Computed values

According to first-order quasi-harmonic phonons in HSE06 (with r²SCAN's k-mesh correction), ordered Mg0.25Zn0.75Se (No. 215) has a mean linear thermal expansivity α_V/3 at room temperature from HSE06 of 7.6 ppm/°C, a linear expansion coefficient α averaged over 300–1000 K with the HSE06 hybrid functional of 8.1 ppm/°C, a thermodynamic Grüneisen parameter at room temperature calculated with the HSE06 hybrid functional of 0.81, a (∂P/∂T)_V at room temperature (HSE06) of 1.31 MPa/K, a K_R (300 K, HSE06) of 56.7 GPa and an isobaric molar heat capacity at room temperature using the HSE06 hybrid functional of 47.2 J/(mol K).
According to r2SCAN meta-GGA, Co3 Ga9 Ho2 (No. 63) has an energy above hull (E_hull) of 0.0 meV atom⁻¹, a D(E_F) of 0.35 per eV per atom, a band-structure Sommerfeld coefficient γ_band of 11.6 mJ/(mol K²) and a mass per unit volume of 8.82 g cm⁻³.
According to r²SCAN+rVV10, Mn2 Na2 Te6 V1 (No. 12) has an energy above hull (E_hull) of 47 meV atom⁻¹, a cohesive energy of 3.29 eV per atom, a D(E_F) of 0.41 per eV per atom, a band-structure Sommerfeld coefficient γ_band of 10.7 mJ/(mol K²), a mass per unit volume of 5.28 g cm⁻³ and a formation energy with SOC of -0.636 eV per atom.
At the PBEsol+DMFT level, the (100) surface of HfNiSi2 (P4/nmm) (3.7 Å film) shows a coefficient of the T-linear term in the electronic heat capacity of 8.500 mJ/(mol K²).
According to DFT (PBEsol), chalcopyrite magnesium silicon diphosphide (MgSiP2) has an average linear CTE at room temperature of 1.674 ppm/°C, a Grüneisen γ(300 K) of 0.222, a C_p at room temperature of 83.44 J/(mol K) and a standard entropy at 298.15 K of 92.04 J/(mol K).
According to PBEsol+DMFT, Cu1 Ru4 Ta3 (No. 47) has a coefficient of the T-linear term in the electronic heat capacity of 5.856 mJ/(mol K²).
At the r2SCAN meta-GGA level, P1 Pd1 Pt1 Sr1 (No. 44) shows an energy above hull (E_hull) of 102 meV atom⁻¹, a cohesive energy of 4.67 eV per atom, a D(E_F) of 0.33 per eV per atom, a band-structure Sommerfeld coefficient γ_band of 3.12 mJ/(mol K²), a mass per unit volume of 8.30 g cm⁻³ and a formation energy with SOC of -0.905 eV per atom.
According to r2SCAN meta-GGA, LuIr3B2 (P6/mmm) has an energy above hull (E_hull) of 14 meV atom⁻¹, a cohesive energy of 7.08 eV per atom, a D(E_F) of 0.28 per eV per atom, a band-structure Sommerfeld coefficient γ_band of 3.96 mJ/(mol K²), a mass per unit volume of 16.26 g cm⁻³ and a formation energy with SOC of -0.714 eV per atom.